Computed values

NbSn13 (P4/m)
functional: PBEsol
magnetic moment: 0.00 μB per formula unit

CeCuNpS₄ (P2₁/m)
functional: r2SCAN
total magnetic moment: 0.00 μB/formula unit

W₂CoIr₃ (R3̄m)
functional: rVV10
remark: not the ground state; doubtful: the result may owe much to the strain of another method's geometry
total magnetic moment: 1.22 μB per formula unit

Ni3Ga2Sb4 (P21/c)
functional: r2SCAN+rVV10
total magnetic moment: 0.00 μB per formula unit

CrCuTe₄ (P2/m)
functional: HSE06
remark: other calculations of this phase find no net moment
net magnetic moment: 3.04 μB per formula unit

BiFeO3 (P4mm)
functional: r2SCAN+rVV10
total magnetic moment per formula unit: 0.00 μB

AlTa3N4 (Pm-3m)
functional: r2SCAN
net magnetic moment: 0.00 μB per formula unit

TlFeO2 (R32)
functional: r2SCAN+U
total spin moment per formula unit: 0.00 μB